DFT results

| compound | space group | case | theory | remark | result |
|---|---|---|---|---|---|
| K$_{3}$Na$_{3}$Nb$_{8}$P$_{5}$O$_{35}$ | No. 155 | - | DFT (LDA) | doubtful: it includes the strain energy of another functional's geometry | heat of formation -2.85 eV per atom |
| ZrTe3 | P21/m | - | r²SCAN+D4 | - | heat of formation -0.83 eV per atom |
| Ti3Ni12Zn | P4/mmm | - | DFT (r2SCAN) | - | DOS at the Fermi level 0.34 per eV per atom |
| Ca$_{6}$AgGa | No. 139 | - | DFT (r2SCAN) | - | shear modulus 15.7 GPa; E 38.9 GPa; Poisson ratio (ν) 0.24; density 2.59 g/cm³; hydrostatic bulk modulus 24.9 GPa; elastic anisotropy (universal index) 0.31 |
| Sr$_{2}$NiZn$_{3}$Ga$_{4}$ | No. 115 | - | DFT (r2SCAN) | - | cell volume per atom 19.6 A^3/atom |
| SmSnF$_{7}$ | No. 14 | - | DFT (r2SCAN) | - | hydrostatic bulk modulus 47.4 GPa |
| Sr$_{10}$Mg$_{5}$WMo$_{4}$O$_{30}$ | No. 2 | - | hybrid DFT (HSE06) | - | calculated electronic band gap 3.59 eV |
| SrIrIn$_{3}$ | No. 62 | - | DFT (r2SCAN) | - | cell volume per atom 24.7 A^3/atom |
| SrMg$_{4}$Cu | No. 51 | - | DFT (r2SCAN) | - | unscreened plasma frequency 4.53 eV; Fermi velocity v$_{F}$ (rms) 6.41 ×10⁵ m/s; ρ$_{0λ}$ product 16.6 ×10⁻¹⁶ Ω m²; smallest principal plasma frequency 3.13 eV; ω$_{p}$,max 5.35 eV; electrical resistivity times electron mean free path (ρ·λ) for transport along the best axis 12.4 ×10⁻¹⁶ Ω m² |
| Fe$_{3}$CoSb$_{4}$ | No. 10 | - | DFT (r2SCAN) | - | largest site-resolved magnetic moment 2.61 μB; magnetization 0.00 T; magnitude of the spin polarisation of the Fermi-level density of states 0.00 %; ferromagnetic stabilization energy relative to the lowest competing magnetic order -36 meV per magnetic atom |
| telluropalladinite (Pd$_{9}$Te$_{4}$) | - | - | DFT (r2SCAN) | - | ρλ figure of merit along the worst transport axis 57.0 ×10⁻¹⁶ Ω m² |
| Ca$_{6}$PtO$_{8}$ | No. 225 | - | PET-OMat-S (machine-learned potential) | - | lowest zone-centre optic mode frequency (negative when imaginary) 135.3 1/cm; directionally averaged lattice thermal conductivity κ$_{L}$ at 300 K 9.755 W m-1 K-1; Tr(κ$_{L}$)/3 at 300 K with zero isotopic mass variance 9.860 W m-1 K-1 |
| Cu5Ag | F-43m | - | hybrid DFT (HSE06) | without LO-TO splitting | highest phonon wavenumber at q = 0 (without LO–TO splitting) 334 1/cm |
| TmCoSn | No. 62 | - | DFT (r2SCAN) | - | μ$_{net}$ without 4f moments 0.00 μB per formula unit |
| Co$_{4}$Pd$_{3}$Ni$_{3}$ | No. 156 | under uniaxial strain of -1% in the [11$\bar{2}$0] direction | DFT-PBEsol | - | electronic DOS in a window of about ±0.2 eV centered on the Fermi energy 1.145 states/eV per atom; spin polarization near E$_{F}$ -67.50 %; highest spin magnetic moment among all atomic sites 1.880 μB; strain energy per atom 0.992 meV per atom; uniaxial normal stress (compression negative) -2.878 GPa |
| Cs$_{2}$NbOCl$_{5}$ | No. 107 | point defect $\mathrm{V_{Cs}}^{0}$, periodic cell with 36 atoms | DFT (r2SCAN) | - | total spin moment per cell 1 μB; highest spin magnetic moment among all atomic sites 0.218 μB |
| Ta$_{2}$Ni$_{3}$B$_{2}$ | No. 65 | - | DFT (r2SCAN) | - | density of states at the Fermi energy including spin-orbit interaction 0.43 per eV per atom; atomisation energy per atom including spin-orbit effects 6.36 eV per atom |
| RbLiHfF$_{6}$ | No. 163 | - | DFT (r2SCAN) | - | magnitude of the Li quadrupole coupling constant 0.056 MHz; frequency of the uppermost Li NQR line 0.028 MHz; Hf-site V$_{zz}$ 3.48 ×10²¹ V/m²; quadrupole asymmetry parameter for hafnium 0.00; magnitude of the Hf quadrupole coupling constant 284 MHz; frequency of the uppermost Hf NQR line 60.8 MHz |
| rock-salt PbSe | Fm-3m | interstitial H, in the growth that favours it most | r²SCAN+rVV10 with HSE06 band edges | further charges may be stable | formation energy at the VBM for charge state +1 1.35 eV; formation energy at the VBM for charge state -1 2.60 eV |
| FrTiVF6 | Imma | - | r²SCAN+U | - | average atomic basin volume of francium from Bader analysis 42.2 Å^3; average atomic basin volume of titanium from Bader analysis 8.1 Å^3; average atomic basin volume of vanadium from Bader analysis 10.2 Å^3; average atomic basin volume of fluorine from Bader analysis 15.0 Å^3 |
| Pm-3m LaPd3(110) on Pm-3n Nb3Sn(110) | - | - | r²SCAN+rVV10 | - | work of separation (WoS) 3.98 J m-2; shortest nearest-neighbor distance across the interface 2.58 Å; ΔΦ (LaPd$_{3}$ relative to Nb$_{3}$Sn) 0.44 eV |
| Ca$_{4}$ZnGa$_{2}$ | No. 166 | - | DFT (r2SCAN) | - | interband part of Im ε(ω) at a photon energy of 3 eV 7.4; interband part of Im ε(ω) at a photon energy of 5 eV 4.1 |
| Al4SnSe7 | Pmn21 | - | r²SCAN+rVV10 | - | average atomic basin volume of aluminum from Bader analysis 6.2 Å^3; average atomic basin volume of tin from Bader analysis 32.4 Å^3; average atomic basin volume of selenium from Bader analysis 37.4 Å^3 |
| Fe3Si2O8 | P21/c | - | r²SCAN+U and HSE06 | - | strongest IR peak position 925 1/cm; I$_{IR}$ of the strongest band 2117 km/mol; total IR intensity 11213 km/mol; highest polar longitudinal optical phonon frequency 1048 1/cm |
| NiSnSb | No. 216 | - | PET-OMat-S (machine-learned potential) | - | polycrystalline P-wave velocity 3.590 km/s; transverse sound velocity v$_{t}$ of the polycrystalline aggregate 1.448 km/s; elastic-constant Debye temperature T$_{D}$ 176.2 K |
| Nb$_{6}$Mo$_{5}$Ir | No. 71 | - | DFT (r2SCAN) | - | shear modulus 98.7 GPa; E 259 GPa; Poisson ratio (ν) 0.31; density 10.3 g/cm³; hydrostatic bulk modulus 234 GPa; elastic anisotropy (universal index) 0.40 |
| Cs$_{3}$TaS$_{4}$ | No. 62 | - | r²SCAN+rVV10 | - | electron effective mass 2.20 mₑ |
| La8NiIr5 | I-4 | - | DFT (r2SCAN) | - | density 9.78 g/cm³; decomposition energy ΔE$_{d}$ (compound minus competing phases) 7 meV per atom; atomisation energy per atom 5.80 eV per atom; Fermi-level density of states 0.52 per eV per atom |
| C16H10BrNO2 | P-1 | - | r²SCAN+rVV10 | - | cell volume per atom 10.7 A^3/atom |
| C$_{14}$H$_{12}$Br$_{2}$CoO$_{6}$ | No. 15 | - | r²SCAN+rVV10 | - | m$_{e}$* (DOS) 4.3 mₑ; effective DOS N$_{c}$ (T = 300 K) 2.3e+20 cm^-3; energy distance to the next-lowest conduction band with the same spin orientation 0.00 eV; separation between E$_{c}$↑ and E$_{c}$↓ 0.02 eV; hole density-of-states effective mass 14 mₑ; 300 K effective density of valence-band states N$_{V}$ 1.2e+21 cm^-3 |
| Cu$_{2}$AuAlSe$_{4}$ | No. 121 | - | DFT (r2SCAN) | metallic, and in good metals electrons carry most of the heat | bulk-to-shear modulus ratio 6.86; speed of sound (longitudinal) 3.70 km/s; speed of sound (transverse waves) 1.29 km/s; average speed of sound 1.47 km/s; Debye temperature θ$_{D}$ 156 K; κ$_{L}$,min 0.44 W m-1 K-1 |
| GePbSi$_{2}$C$_{3}$Sn | No. 8 | - | PBEsol+D3(BJ) | doubtful: it includes the strain energy of another functional's geometry | mixing energy relative to GeSi$_{3}$C$_{3}$Sn and GePb$_{3}$C$_{3}$Sn in the Cm structure 47.81 meV per atom |